formula	symmetry	method	result
Cr	I-43m	MEAM (force field)	unit cell volume (58 atoms) 715.1 Å³
SnGeO4	I4_1md	r²SCAN+rVV10	cell volume V (24 atoms) 255.4 Å³
BaSrMgTe3	Cmcm	r²SCAN	conventional cell volume 898.7 Å³; number of formula units Z 4
In2AlAs2Sb	Imm2	LDA	cell volume (12 atoms) 332.9 Å³
SrCaSb2O2Se3	Cm	r²SCAN	unit-cell volume 416.5 Å³; number of formula units Z 2; volume per atom 23.14 Å³
TiMo5Si4	P4/mmm	MACE-MPA-0 (machine-learned potential)	conventional cell volume 145.2 Å³; number of formula units Z 1; volume per atom 14.52 Å³
LaScAg2F8	I4/mmm	GGA-PBEsol	unit cell volume 337.2 Å³; number of atoms in the cell 24
face-centered cubic Ti	-	MACE-MPA-0 (machine-learned potential)	volume of the unit cell 69.56 Å³; number of atoms in the cell 4
BaCdAs2O7	P-1	MACE-MPA-0 (machine-learned potential)	conventional cell volume 340.6 Å³; number of atoms in the cell 22; volume per atom 15.48 Å³
Li2Pt3	P4332	r²SCAN	cell volume 269.4 Å³; number of formula units Z 4; volume per atom 13.47 Å³
InN	P63/mmc	PET-MAD-S 1.6 (machine-learned potential)	conventional cell volume (4 atoms) 51.76 Å³
Ta2VCo2Cu	C2/m	MACE-MPA-0 (machine-learned potential)	cell volume (Z = 2) 163.0 Å³; volume per atom 13.59 Å³